First-principles data

r2SCAN+rVV10 gives Cu4TiS4 [I-42m] a unit cell volume (18 atoms) of 305.1 Å³.
r2SCAN gives IrNi [P4/mmm, tetragonal] a unit cell volume (2 atoms) of 24.89 Å³.
LDA gives CaO<sub>3</sub>Ti [P4mm, tetragonal] (remark: doubtful: it relaxed to a cell whose proportions differ from the given one's by over 8%) a unit cell volume of 56.38 Å³, a number of formula units Z of 1 and a volume per atom of 11.28 Å³.
SCAN+rVV10 predicts that Cs2MgCrH6 [P-3m1] has a unit cell volume (10 atoms) of 170.0 Å³.
HSE06 gives HfZrMoN2 [R3m] a unit cell volume (hexagonal axes, 15 atoms) of 193.3 Å³.
PBEsol predicts that BaS<sub>3</sub>Sn<sub>2</sub> [C2/c, monoclinic] has a unit cell volume (Z = 4) of 731.4 Å³.
r2SCAN gives CaGa [Cmcm, orthorhombic] a unit cell volume of 205.8 Å³, a number of atoms in the cell of 8 and a volume per atom of 25.73 Å³.
r2SCAN predicts that BaInNbO<sub>6</sub>Sr [F-43m, cubic] has a unit cell volume of 560.0 Å³ and a number of atoms in the cell of 40.
r2SCAN predicts that La2Ag3NiAl2 [P3m1] has a unit cell volume (Z = 1) of 175.2 Å³.
r2SCAN+rVV10 gives BaF<sub>6</sub>Pb [C2/m, monoclinic] a unit cell volume of 456.0 Å³ and a number of formula units Z of 4.
PBEsol gives BaBi<sub>2</sub>Pb [Cmcm, orthorhombic] a unit cell volume of 559.2 Å³, a number of formula units Z of 4 and a volume per atom of 34.95 Å³.
PET-OMAD-S (machine-learned potential) gives Zr2NbC2N [P-3m1] a unit cell volume of 70.87 Å³, a number of atoms in the cell of 6 and a volume per atom of 11.81 Å³.